compound  symmetry  functional  result
MgAu₃Ga  Pmmn  r2SCAN meta-GGA  average net Bader charge per Mg atom 1.63 e; average net Bader charge per Au atom -0.77 e; average net Bader charge per Ga atom 0.67 e
AgHgSI  Pmma  r2SCAN+rVV10  average net Bader charge per Ag atom 0.41 e; average net Bader charge per Hg atom 0.55 e; average net Bader charge per S atom -0.52 e; average net Bader charge per I atom -0.43 e
Sc₂HfAs₃  I4/mmm  r2SCAN meta-GGA  average net Bader charge per Sc atom 1.65 e; average net Bader charge per Hf atom 1.81 e; average net Bader charge per As atom -1.70 e
Ti₆IrZn  Pm3̄  r2SCAN meta-GGA  average net Bader charge per Ti atom 0.78 e; average net Bader charge per Ir atom -2.97 e; average net Bader charge per Zn atom -1.68 e
FeTa₃S₆  P6₃22  r2SCAN meta-GGA  average net Bader charge per Fe atom 1.09 e; average net Bader charge per Ta atom 1.71 e; average net Bader charge per S atom -1.04 e
Ba₃Nb₂MoO₉  P3̄m1  r2SCAN+U  average net Bader charge per Ba atom 1.58 e; average net Bader charge per Nb atom 2.65 e; average net Bader charge per Mo atom 1.96 e; average net Bader charge per O atom -1.33 e
RhPt₁₂Sb₃  P4/mmm  r2SCAN meta-GGA  average net Bader charge per Rh atom 0.23 e; average net Bader charge per Pt atom -0.28 e; average net Bader charge per Sb atom 1.04 e
Bi₃Se₄  Cmmm  r2SCAN+rVV10  average net Bader charge per Bi atom 1.00 e; average net Bader charge per Se atom -0.75 e
rhombohedral Ni₃C  -  r2SCAN meta-GGA  average net Bader charge per Ni atom 0.30 e; average net Bader charge per C atom -0.91 e
ordered Cs₀.₃₇₅Rb₀.₁₂₅K₀.₅I  R3̄m  r2SCAN+rVV10  average net Bader charge per Cs atom 0.80 e; average net Bader charge per Rb atom 0.83 e; average net Bader charge per K atom 0.83 e; average net Bader charge per I atom -0.82 e
RbLaSnS₄  P2₁/m  r2SCAN+rVV10  average net Bader charge per Rb atom 0.85 e; average net Bader charge per La atom 1.96 e; average net Bader charge per Sn atom 1.53 e; average net Bader charge per S atom -1.08 e
BaCdPF  P4/nmm  r2SCAN meta-GGA  average net Bader charge per Ba atom 1.58 e; average net Bader charge per Cd atom 0.50 e; average net Bader charge per P atom -1.22 e; average net Bader charge per F atom -0.86 e
Cr2Rh8Pt  C2/m  r2SCAN meta-GGA  average net Bader charge per Cr atom 0.94 e; average net Bader charge per Rh atom -0.19 e; average net Bader charge per Pt atom -0.35 e
GaAl₅  Cmmm  r2SCAN meta-GGA  average net Bader charge per Ga atom -0.87 e; average net Bader charge per Al atom 0.17 e
Ca₂GaVO₆  P2₁/c  r2SCAN meta-GGA  average net Bader charge per Ca atom 1.61 e; average net Bader charge per Ga atom 2.02 e; average net Bader charge per V atom 2.38 e; average net Bader charge per O atom -1.27 e
TaRhCuGa  F-43m  r2SCAN meta-GGA  average net Bader charge per Ta atom 1.31 e; average net Bader charge per Rh atom -1.24 e; average net Bader charge per Cu atom -0.24 e; average net Bader charge per Ga atom 0.17 e